Crystal  Symmetry  System  Theory  Remark  Result
InGa2AlP2N2  P2  +1% uniaxial strain along [010]  AM05  -  density of states within about 0.2 eV of the Fermi level 0.077 states/eV per atom
ordered W0.5Mo0.5Al  P4mm, no. 99  (110) facet, 4.6 Å film  DFT-r2SCAN  -  density of states within about 0.2 eV of the Fermi level 0.338 states/eV per atom
Zr2SbP  P63/mmc  (11-20) surface, 7.6 Å film  DFT-r2SCAN  -  density of states within about 0.2 eV of the Fermi level 0.551 states/eV per atom
Mg5PdIn2  I4/mmm  +0.5% biaxial strain in the (001) plane  mBEEF  doubtful  density of states within about 0.2 eV of the Fermi level 0.316 states/eV per atom
Ir3Co2Ti3  P-62m, no. 189  -2.4% uniaxial strain along [0001]  optB88-vdW  -  density of states within about 0.2 eV of the Fermi level 0.959 states/eV per atom
molybdenum mononitride (MoN)  R3m, no. 160  on the lattice of TiN  DFT-PBEsol  -  density of states within about 0.2 eV of the Fermi level 0.400 states/eV per atom; mean Fermi velocity 5.956 10⁵ m/s; Drude plasma energy (mean over directions) 6.469 eV; Drude plasma energy (in the basal plane) 7.417 eV; Drude plasma energy (along c) 3.940 eV; resistivity times mean free path, ρλ (mean over directions) 7.446 10⁻¹⁶ Ω m²
InAg2Sr2  C2/c, no. 15  (010) facet, 12.2 Å film  mBEEF  -  density of states within about 0.2 eV of the Fermi level 0.697 states/eV per atom
hafnium monosulfide (HfS)  P6_3/mmc, no. 194  -  DFT-r2SCAN  -  density of states within about 0.2 eV of the Fermi level 0.281 states/eV per atom; mean Fermi velocity 5.261 10⁵ m/s; Drude plasma energy (mean over directions) 3.888 eV; Drude plasma energy (in the basal plane) 3.869 eV; Drude plasma energy (along c) 3.927 eV; resistivity times mean free path, ρλ (mean over directions) 20.95 10⁻¹⁶ Ω m²
Sn2Cr  P6_222, no. 180  -  optB88-vdW  -  density of states within about 0.2 eV of the Fermi level 0.734 states/eV per atom; spin polarisation near the Fermi level 13.11 %; largest spin moment on one atom 2.630 μB
NbNi2  Immm  -  DFT-HSE06  -  density of states within about 0.2 eV of the Fermi level 0.447 states/eV per atom; mean Fermi velocity 5.990 10⁵ m/s
GaTaTiC  P-3m1, no. 164  -  DFT-r2SCAN  -  density of states within about 0.2 eV of the Fermi level 0.278 states/eV per atom
Mn3V2Ti3  Immm, no. 71  -  DFT-r2SCAN  -  density of states within about 0.2 eV of the Fermi level 0.830 states/eV per atom
V3N2  R-3c, no. 167  -  DFT-r2SCAN  -  density of states within about 0.2 eV of the Fermi level 0.683 states/eV per atom
AgRhSr4  -  thin film exposing the (010) face, about 14 Å thick (on the ordered crystal's own axes), with La for the outermost Sr  WC  -  density of states within about 0.2 eV of the Fermi level 0.857 states/eV per atom
Rh5Pt  P-62m, no. 189  -  DFT-r2SCAN  -  density of states within about 0.2 eV of the Fermi level 1.774 states/eV per atom; Drude plasma energy (mean over directions) 7.616 eV; Drude plasma energy (in the basal plane) 7.140 eV; Drude plasma energy (along c) 8.488 eV; resistivity times mean free path, ρλ (mean over directions) 3.918 10⁻¹⁶ Ω m²; resistivity times mean free path, ρλ (in the basal plane) 4.783 10⁻¹⁶ Ω m²
FeCaSrRaO6  F-43m, no. 216  -  PBEsol+U  -  density of states within about 0.2 eV of the Fermi level 0.468 states/eV per atom; spin polarisation near the Fermi level -80.91 %; largest spin moment on one atom 2.899 μB